Computed values

| formula | space group | functional | polycrystalline shear modulus in the Voigt-Reuss-Hill approximation [GPa] | isotropic Young's modulus in the Voigt–Reuss–Hill (VRH) scheme [GPa] | C11 [GPa] | C12 [GPa] | C13 [GPa] | C33 [GPa] |
|---|---|---|---|---|---|---|---|---|
| MgHgZnS3 | P3m1 | PET-MAD-S 1.6+D3(BJ) (machine-learned potential) | 19.98 | 54.28 | 89.75 | 51.90 | 44.64 | 114.8 |
| hafnium gallium nitride Hf2GaN | P6_3/mmc | PET-OMAD-S (machine-learned potential) | 86.87 | 218.8 | 256.7 | 89.49 | 109.3 | 234.1 |
| Mg4S2SeTe | I-42m | MACE-MPA-0 (machine-learned potential) | 17.27 | 46.23 | 62.08 | 42.09 | 40.50 | 59.05 |
| In4BPSb4 | R3m | GGA-PBEsol | 22.30 | 58.37 | 76.78 | 36.13 | 32.29 | 106.9 |